Computed values

Ga2Se2Te (#9) was studied in r²SCAN+rVV10, where its energy offset between the first and second valence bands equals 0.76 eV. Within r²SCAN+rVV10, Br9Cs3GeMg2 (#164) is found to have an energy offset between the first and second valence bands of 0.43 eV.